ordered Hf1.5Ti1.5Au (space group Pmma), superlattice period 2 + 2; DFT-r2SCAN; average DOS within approximately ±0.4 eV of the Fermi level 0.896 states/eV per atom
Bi2Sn3Sb6 (bismuth tin antimonide) (space group R3m); DFT-HSE06; average DOS within approximately ±0.4 eV of the Fermi level 0.297 states/eV per atom
Mg-Pd-Al compound Mg5PdAl (space group P4/mmm); DFT-r2SCAN; average DOS within approximately ±0.4 eV of the Fermi level 0.340 states/eV per atom
Ta-Nb compound Ta2Nb5 (space group C2/m), substitutional Mo impurity at the Nb site (next to 9 Nb and 5 Ta), on 1 of 20 sublattice sites; r2SCAN+SOC; average DOS within approximately ±0.4 eV of the Fermi level 1.267 states/eV per atom
Nb-Mo compound Nb3Mo5 (space group Im-3m), neutral vacancy on the Mo sublattice (next to 2 Mo and 6 Nb), periodic cell with 32 atoms; DFT-PBEsol; average DOS within approximately ±0.4 eV of the Fermi level 0.655 states/eV per atom
FeCoPd4Ni10 (space group C2/m); DFT-r2SCAN; average DOS within approximately ±0.4 eV of the Fermi level 0.980 states/eV per atom; degree of spin polarisation around EF -66.65 %; highest spin magnetic moment among all atomic sites 3.118 μB
Pt-Pd-Fe compound Pt2PdFe9 (space group P4/mmm), -1.5% [001] uniaxial strain; PBEsol+SOC; average DOS within approximately ±0.4 eV of the Fermi level 1.196 states/eV per atom; highest spin magnetic moment among all atomic sites 2.641 μB; largest magnitude of the atomic orbital moment μL 0.081 μB
HfCo4Ge6 (hafnium cobalt germanide) (space group I-42m); GAM; average DOS within approximately ±0.4 eV of the Fermi level 0.523 states/eV per atom
ordered Hf0.25Zr0.75P (space group P-6m2); DFT-PBEsol; average DOS within approximately ±0.4 eV of the Fermi level 0.290 states/eV per atom; energy relative to the P3m1 ordering 0.011 meV per atom
ZrNb2AlC2 (space group P63/mmc); MS2; average DOS within approximately ±0.4 eV of the Fermi level 0.302 states/eV per atom
La4Ru4Si3Ge (space group I4mm); DFT-r2SCAN; average DOS within approximately ±0.4 eV of the Fermi level 0.655 states/eV per atom
PtZn2Al (space group P63/mmc), neutral Al-on-Zn antisite, 32-atom cell; vdW-DF-cx; average DOS within approximately ±0.4 eV of the Fermi level 0.203 states/eV per atom
RuO2 (space group P42/mnm), As substituting for Ru, 1 in 8; DFT-r2SCAN; average DOS within approximately ±0.4 eV of the Fermi level 0.544 states/eV per atom
Mn-W-Pt compound MnWPt10 (space group C2/m); PBEsol+SOC (remark: not the ground state; doubtful); average DOS within approximately ±0.4 eV of the Fermi level 0.916 states/eV per atom
Ba2SrRuO6 (barium strontium ruthenium oxide) (space group I4/m); DFT-PBEsol (remark: not the ground state); average DOS within approximately ±0.4 eV of the Fermi level 0.405 states/eV per atom; degree of spin polarisation around EF 67.87 %; highest spin magnetic moment among all atomic sites 1.052 μB
Sc-Pd-In compound Sc3Pd2In3 (space group P-62m); AM05; average DOS within approximately ±0.4 eV of the Fermi level 0.605 states/eV per atom
Hf-Ni-Al compound HfNiAl5 (space group P4/mmm), substitutional Sc impurity at the Hf site, on 1 of 4 sublattice sites; r2SCAN+rVV10; average DOS within approximately ±0.4 eV of the Fermi level 0.328 states/eV per atom
C15 Laves phase TaV2, substitutional Zr impurity at the vanadium site, on 1 of 16 sublattice sites; DFT-HSE06; average DOS within approximately ±0.4 eV of the Fermi level 0.773 states/eV per atom
Ag-Pd-Sn compound AgPdSn (space group Amm2); DFT-r2SCAN; average DOS within approximately ±0.4 eV of the Fermi level 0.299 states/eV per atom; Drude plasma energy ħω_p averaged over directions 6.352 eV; (ρλ)_avg over directions 12.93 10⁻¹⁶ Ω m²
CaYAgIn (space group F-43m), neutral Ag-on-Ca antisite, 32-atom cell; DFT-PBEsol; average DOS within approximately ±0.4 eV of the Fermi level 0.558 states/eV per atom
Nb3S4 (niobium sulfide) (space group P63/m); GFN1-xTB (tight binding); average DOS within approximately ±0.4 eV of the Fermi level 1.033 states/eV per atom
Ba-Rh-Ir-Sn compound BaRhIrSn2 (space group I-4m2), substitutional Cs impurity at the Ba site, on 1 of 5 sublattice sites; DFT-HSE06; average DOS within approximately ±0.4 eV of the Fermi level 0.258 states/eV per atom
Ti2Co3Al3 (space group P4mm); vdW-DF3-opt2; average DOS within approximately ±0.4 eV of the Fermi level 0.635 states/eV per atom
Fe-Co-Ni compound Fe3Co3Ni (space group I4mm); DFT-PBEsol; average DOS within approximately ±0.4 eV of the Fermi level 1.034 states/eV per atom; degree of spin polarisation around EF -58.36 %; highest spin magnetic moment among all atomic sites 2.675 μB